Simulation summary

With MS0, we obtain for tetragonal yttrium iridium arsenide YIrAs (I41md) an energy of formation of -1.02 eV per atom.
Calculations on VNi (P2/m) with r²SCAN yield an energy of formation of -0.17 eV per atom.
Calculations on monoclinic Cs2Cd2SeS2 (C2/m) with r²SCAN+rVV10 yield an energy of formation of -1.07 eV per atom.
With r²SCAN, we obtain for trigonal V-Mn-Ru compound VMnRu (P3m1) an energy of formation of -0.24 eV per atom.
Calculations on YTaN2O (Ima2) with DFT-LDA (remark: doubtful: it includes the strain energy of another functional's geometry) yield an energy of formation of -2.30 eV per atom.
With r²SCAN+rVV10, we obtain for tetragonal LaCo2SiAs (I4mm) an energy of formation of -0.76 eV per atom.
With r²SCAN+D4+SOC, we obtain for rhombohedral In2Ga5P3Bi4 (R3m) (remark: doubtful: it includes the strain energy of another functional's geometry) an energy of formation of -0.10 eV per atom.
Calculations on monoclinic calcium manganese beryllium phosphide CaMnBeP2 (P21/m) with r²SCAN yield an energy of formation of -0.89 eV per atom.
Calculations on monoclinic C5H4ClIN4O (P21/c) with r²SCAN+rVV10 yield an energy of formation of -0.16 eV per atom.
Calculations on MgBe7Te8 (Cmc21) with r²SCAN+rVV10 yield an energy of formation of -0.50 eV per atom.
When Be2B (Fm-3m) is measured, the formation enthalpy is -16.7 kcal/mol, or -0.241 eV/atom (298 K). Calculations on antifluorite Be2B (Fm-3m) with GGA-PBEsol yield an energy of formation of 0.05 eV per atom.
Calculations on monoclinic lithium nickel tin oxide Li2Ni3SnO8 (C2/m) with r²SCAN+U yield an energy of formation of -1.43 eV per atom.
Calculations on Ta2W2Ru (I4/mmm) with GGA-PBEsol yield an energy of formation of -0.20 eV per atom.
Calculations on tetragonal potassium gallium tin sulfide KGaSnS4 (I-4) with DFT-LDA yield an energy of formation of -0.83 eV per atom.
Calculations on cubic W-Ir compound W3Ir (Pm-3n) with MACE-MPA-0 (machine-learned potential) yield an energy of formation of -0.06 eV per atom.
With GGA-PBEsol, we obtain for hexagonal francium yttrium sulfide FrYS2 (P63/mmc) an energy of formation of -1.86 eV per atom.